Compound, Space group, System, Method, Remark, Energy relative to the R3 order [meV/atom]
hafnium titanium tin sulfide (HfTiSnS6), R-3, ordered R-3 structure with 0% unlike-atom pairs, MACE-MPA-0+D3(BJ) (machine-learned potential), doubtful: it relaxed to a cell whose proportions differ from the given one's by over 8%, 13.46